{"compound": "CoAg4Cu3", "space_group": "P3m1", "method": "DFT (LDA)", "remark": "another spin order may be lower", "net moment [μB/formula unit]": 1.71}
{"compound": "ErV2Ga4", "space_group": "I4/mmm", "method": "HISS", "remark": "other calculations of this phase find no net moment", "net moment [μB/formula unit]": 4.65}